Zn17RhW18N36 (C2/m) by r2SCAN meta-GGA (remark: the magnetic order is undecided) -> total spin moment 1.00 μB per formula unit
MgZr4O9 (C2/m) by r2SCAN meta-GGA -> total spin moment 0.00 μB per formula unit
K2Fe2PdO5 (Imma) by r2SCAN meta-GGA -> total spin moment 0.00 μB per formula unit
BiMnMoO6 (C2) by PBE+U (remark: another spin order may be lower) -> total spin moment 4.00 μB per formula unit
Sb2SiTe5 (C2/c) by r2SCAN+rVV10 -> total spin moment 0.00 μB per formula unit
Co4PdPt3 (I4/mmm) by HSEsol (remark: doubtful: it relaxed to a cell whose proportions differ from the given one's by over 8%; another spin order may be lower) -> total spin moment 10.32 μB per formula unit
Bi2MnTe4 (R-3m) by rev-vdW-DF2 -> total spin moment 0.00 μB per formula unit
ZnCoO3 (C2/c) by HSE06 hybrid DFT -> total spin moment 0.00 μB per formula unit
Mg2AsBr (I-42d) by HSE06+D3 -> total spin moment 0.00 μB per formula unit
CaAgBi (P63mc) by r2SCAN+rVV10 -> total spin moment 0.00 μB per formula unit
Ca7B2 (C2/m) by r2SCAN meta-GGA -> total spin moment 0.00 μB per formula unit
Ni6Cu5Sn (Cmmm) by r2SCAN meta-GGA -> total spin moment 0.44 μB per formula unit
Ca5V3O13 (P63/m) by r2SCAN meta-GGA -> total spin moment 0.00 μB per formula unit
Tl3ErV2O8 (P-3m1) by HSE06 hybrid DFT (remark: another spin order may be lower) -> total spin moment 3.00 μB per formula unit
Pt4AgAu (C2/m) by r2SCAN meta-GGA -> total spin moment 0.00 μB per formula unit
Co3Pb2 (R-3m) by MS2 (remark: another spin order may be lower) -> total spin moment 4.54 μB per formula unit
HfNbC2 (R-3m) by r2SCAN meta-GGA -> total spin moment 0.00 μB per formula unit
MnPtSe4 (C2/m) by PBEsol+SOC (remark: other calculations of this phase find no net moment) -> total spin moment 2.94 μB per formula unit
CaIrO4 (C2/c) by optPBE-vdW (remark: other calculations of this phase find no net moment) -> total spin moment 1.00 μB per formula unit
Sr2Hf2S7 (C2/m) by r2SCAN+rVV10 -> total spin moment 0.00 μB per formula unit
Y4Bi2ScInS12 (C2/c) by HSE06 hybrid DFT -> total spin moment 0.00 μB per formula unit
Mn2N (P42/mnm) by r2SCAN meta-GGA -> total spin moment 0.00 μB per formula unit
thiospinel manganese thiochromite by r2SCANh -> total spin moment 11.00 μB per formula unit
La9Al3N2 (P-3m1) by r2SCAN meta-GGA -> total spin moment 1.42 μB per formula unit
LuGa2 (Cmmm) by r2SCAN meta-GGA -> total spin moment 0.00 μB per formula unit
KLi2CuO2 (C2/m) by r2SCAN meta-GGA -> total spin moment 0.00 μB per formula unit
TiVO4 (Cmmm) by DFT-LDA -> total spin moment 1.00 μB per formula unit
HfAl2 (Cmmm) by r2SCAN meta-GGA -> total spin moment 0.00 μB per formula unit
FeCoNi (P3m1) by GGA-PBEsol (remark: another spin order may be lower) -> total spin moment 4.68 μB per formula unit
MnO3Cl (Cmc21) by r2SCAN+rVV10 -> total spin moment 0.00 μB per formula unit
BaLaMnO4 (I4mm) by PBEsol+SOC -> total spin moment 4.0 μB per formula unit
L12 UPb3 by HSE06 hybrid DFT -> total spin moment 0.00 μB per formula unit